Compound	Space group	System	observed	Theory	Remark	Enthalpy of formation [eV/atom]
AuAsTe4	C2/m	-	-	r²SCAN+SOC	-	0.02
Pr2Hf2O5S2	I4/mmm	-	-	r²SCAN	-	-3.39
SrTi0.75Ru0.25O3	Pm-3m	random substitutional alloy	-	r²SCAN	-	-3.11
HfMoS4	R3m	-	-	LDA	doubtful: it includes the strain energy of another functional's geometry	-1.21
Zr2RuZn2	I4/mmm	-	-	BEEF-vdW	-	-0.31
Hg3Te2S	P-4m2	-	-	r²SCAN+rVV10	-	-0.16
Ge4Mo3N9	Pm	-	-	r²SCAN	-	-0.34
Y2CoB6	Pbam	-	-	r²SCAN	-	-0.60
Co2NiPd2Al5	P-1	-	-	HSE06	doubtful: it includes the strain energy of another functional's geometry	-0.65
Ni2Ge	P6_3/mmc	-	Ni2Ge (Pnma): formation enthalpy -110.1 kJ/mol	HSE06	doubtful: it includes the strain energy of another functional's geometry	-0.31
W2Si	P-3m1	-	-	HSE06	-	0.25
C23H14O3	P-1	-	-	r²SCAN+rVV10	-	-0.07
K2Ni3Se4	Fmmm	-	-	r²SCAN	-	-0.74
CaNi	P63/mmc	-	-	LDA	doubtful: it includes the strain energy of another functional's geometry	-0.05
VMoSiGe3	Cm	-	-	LDA	doubtful: it includes the strain energy of another functional's geometry	-0.29
LiCdInSe3	Cm	-	-	r²SCAN+rVV10	-	-0.92
CoAg2Cu3Sn6	P3m1	-	-	r²SCAN	-	0.06
SrSnSiO5	C2/c	-	-	r²SCAN	-	-2.74
BaCaGe	Pnma	-	-	HSE06	-	-0.65
Sr2Ni3O8	C2/m	-	-	r²SCAN+U	-	-1.52
Cd4MgZnSe5Te	Cm	-	-	PET-OMat-S (machine-learned potential)	-	-0.68
CuBiZrS4	Imma	-	-	r²SCAN	-	-0.99
MgCd2Te3	Cc	-	-	r²SCAN+rVV10	-	-0.69
NaAlH4	I41/a	-	formation enthalpy -115.5 kJ/mol (298 K)	r²SCAN	-	-0.21